First-principles data

vacancy-ordered double perovskite cesium hexachlorostannate(IV) by GGA-PBE -> volume of the unit cell 1237 Å³, number of formula units Z 4
HfNi5 [Cmmm] by GGA-PBEsol -> volume of the unit cell 141.3 Å³, number of atoms in the cell 12
Pt2CuAl [Pmmm] by r²SCAN -> volume of the unit cell (Z = 1) 55.00 Å³
Fe3Ni3Sb4 [P2/m] by r²SCAN+rVV10 -> volume of the unit cell 1310 Å³, number of atoms in the cell 80, volume per atom 16.38 Å³
TiPtNiZn [I-4m2] by LDA -> volume of the unit cell 104.0 Å³, number of formula units Z 2
AgBrCl [P21/m] by r²SCAN+D4 -> volume of the unit cell 156.0 Å³, number of formula units Z 2, volume per atom 26.00 Å³
Mg6Y3ScCo4 [Cm] by r²SCAN+rVV10 -> volume of the unit cell (28 atoms) 580.6 Å³
SiC [P-6m2] by GGA-PBEsol -> volume of the unit cell 43.66 Å³, number of atoms in the cell 4
bcc barium metal by OFR2 -> volume of the unit cell (2 atoms) 123.5 Å³
Tl2OsCl3Br3 [Fmm2] by MACE-MPA-0 (machine-learned potential) -> volume of the unit cell 1121 Å³, number of atoms in the cell 36
Au8Zn2Tl [C2/m] by HSE -> volume of the unit cell 400.1 Å³, number of atoms in the cell 22
Ge2SnSiO8 [Pmmm] by MACE-MPA-0 (machine-learned potential) -> volume of the unit cell 120.2 Å³, number of formula units Z 1
CaY2Te3 [P-3m1] by r²SCAN -> volume of the unit cell (6 atoms) 181.4 Å³
NiCuTe [P4/nmm] by LDA -> volume of the unit cell 89.71 Å³, number of formula units Z 2
Zn4ScTe6 [C2/m] by r²SCAN+rVV10 -> volume of the unit cell 634.9 Å³, number of atoms in the cell 22
Rb2AgVS4 [Fddd] by optB88-vdW -> volume of the unit cell (Z = 8) 1779 Å³
lead metastannate [R3c] by GGA-PBE -> volume of the unit cell (hexagonal axes, Z = 6) 426.2 Å³, volume per atom 14.21 Å³
In3Ga2AlP6 [P3m1] by PET-OMat-S (machine-learned potential) -> volume of the unit cell (Z = 1) 283.1 Å³
PbCdS2 [Cm] by LDA -> volume of the unit cell 531.9 Å³, number of formula units Z 6, volume per atom 22.16 Å³
rock-salt yttrium mononitride [Fm-3m] by LAK -> volume of the unit cell 120.3 Å³, number of formula units Z 4
ScInO3 [Pnma] by GGA-PBEsol -> volume of the unit cell (20 atoms) 237.8 Å³
In3Ga9Te2SeS9 [P31m] by MACE-MPA-0+D3(BJ) (machine-learned potential) -> volume of the unit cell (Z = 1) 597.6 Å³
KTi2F7 [C2] by r²SCAN+U -> volume of the unit cell 324.8 Å³, number of formula units Z 2
CdPbSSe [Cm] by PET-OMat-S (machine-learned potential) -> volume of the unit cell 730.4 Å³, number of formula units Z 6
USOCl2 [R3m] by LDA+U -> volume of the unit cell (hexagonal axes, 15 atoms) 347.6 Å³, volume per atom 23.17 Å³
Ca2Au3 [Cmcm] by GGA-PBE -> volume of the unit cell 492.8 Å³, number of formula units Z 4, volume per atom 24.64 Å³
KLiSnSe2 [C2/m] by r²SCAN+rVV10 -> volume of the unit cell (20 atoms) 565.8 Å³
Ni4PdAlGa2 [P4/mmm] by GGA-PBEsol -> volume of the unit cell (8 atoms) 95.52 Å³
V4TaC5 [I4/m] by r²SCAN -> volume of the unit cell (Z = 2) 188.7 Å³
Pd5Au2Cu [I4/mmm] by SevenNet-0 (machine-learned potential) -> volume of the unit cell (16 atoms) 250.8 Å³
HfNiC2 [P4/nmm] by WC -> volume of the unit cell 79.59 Å³, number of atoms in the cell 8
Bi7O6S2F5 [I4mm] by r²SCAN+rVV10 -> volume of the unit cell 646.0 Å³, number of formula units Z 2